First-principles data

At the r²SCAN level, ThOsPO (space group P4/nmm) shows a cell volume V (Z = 2) of 130.5 Å³.
According to HSE, SrLi2PtPb (space group I4mm) has a cell volume V (10 atoms) of 232.2 Å³.
According to r2SCAN+U, Ni4B2S6O25 (space group P-3) has a cell volume V (37 atoms) of 408.1 Å³.
At the AM05 level, La3YO (space group Pm-3m) shows a cell volume V of 132.9 Å³ and a number of formula units Z of 1.
At the GGA-PBEsol level, Mn2Fe5Ga (space group I4/mmm) shows a cell volume V (16 atoms) of 174.6 Å³.
At the PET-OMat-S (machine-learned potential) level, Mg2BiN (space group R-3m) shows a cell volume V (hexagonal axes, 12 atoms) of 216.6 Å³ and a volume per atom of 18.05 Å³.
At the PBE+D3(BJ) level, Ga2TeSe (space group Cm) shows a cell volume V of 653.3 Å³ and a number of atoms in the cell of 24.
According to LDA, AlGeP (space group P3m1) has a cell volume V of 125.4 Å³ and a number of formula units Z of 2.